First-principles data

According to DFT (r2SCAN), the (110) surface of Rh-Ni-Al compound Rh₂NiAl (Fm3̄m) (t_film = 10.4 Å) has a mean NN distance of 2.527 Å, a film thickness t from the outermost nuclear positions of 8.393 Å and a shortest interatomic distance of 2.484 Å. At the r²SCAN+rVV10 level, the strontium calcium yttrium telluride Sr₄CaY₃Te₈ (R3̄m) shows a 4d-projected local density of states at the Fermi level per eV per strontium atom of 0.37, a 3d-projected local density of states at the Fermi level per eV per calcium atom of 0.28, a 4d-projected local density of states at the Fermi level per eV per yttrium atom of 1.23, a 5s-projected local density of states at the Fermi level per eV per tellurium atom of 0.004 and a 5p-projected local density of states at the Fermi level per eV per tellurium atom of 0.057. At the r²SCAN+rVV10 level, Im3̄m Nb (110) on an I4₁md NbAs (001) substrate shows a smallest cross-interface atomic separation of 2.54 Å. At the DFT (r2SCAN) level, the scandium platinum phosphide ScPtP (P6̄m2) shows a Vzz at the Sc nucleus of 0.57 ×10²¹ V/m², a Sc quadrupolar asymmetry parameter ηQ of 0.00, an absolute value of eQV_zz/h at the scandium nucleus of 3.04 MHz, a max. NQR freq. (Sc) of 0.652 MHz, a Vzz at the P nucleus of -3.01 ×10²¹ V/m² and a P quadrupolar asymmetry parameter ηQ of 0.00.